First-principles data

[r²SCAN] CdO (space group Pm-3m): mean Bader basin volume (Cd) = 12.8 Å³, mean Bader basin volume (O) = 11.3 Å³
[PET-OMat-S (machine-learned potential)] Mn3FeAl6 (space group Amm2, orthorhombic): shear modulus (Hill average) = 51.33 GPa, Young's modulus (Hill average) = 134.4 GPa, highest zone-centre vibration of the computed cell = 385.6 cm⁻¹, energy of mixing from Fe2Al3 and Mn2Al3 in the I4/mmm structure = 8.022 meV/atom, Poisson's ratio (Hill average) = 0.309, longitudinal speed of sound in a polycrystal = 6.173 km/s
[r²SCAN] Y2Zr2O7 (space group P-1, triclinic): density = 5.42 g/cm³, energy above competing phases = 47 meV/atom, cohesive energy = 7.38 eV/atom
[r²SCAN] Mg8Ni2In (space group C2/m): resistivity times mean free path along worst axis = 20.0 ×10⁻¹⁶ Ω m²
[r²SCAN] Y2IrSi (space group P2_1/m, monoclinic): reflectance (450 nm) = 39 %, reflectance (550 nm) = 44 %, reflectance (633 nm) = 52 %, reflectance (650 nm) = 53 %
[r2SCAN+rVV10] BaZnSiS4 (space group Fdd2, orthorhombic): electron density of states mass = 0.91 m_e, effective density of conduction states at 300 K = 2.2e+19 per cm³, distance to the next conduction band = 0.34 eV, hole mass = 1.5 m_e, hole density of states mass = 3.7 m_e, effective density of valence states at 300 K = 1.8e+20 per cm³
[HSE] Sr3B2S6 (space group C2/c, monoclinic), boron-on-sulfur antisite, 8f (0.22, 0.31, 0.78) (remark: further charges may be stable): transition level above valence band (+3/+2) = 0.73 eV, transition level below conduction band (+3/+2) = 2.57 eV
[r²SCAN] Y2RhIr4B4 (space group Fmmm): calculated band gap with spin-orbit coupling = 0.00 eV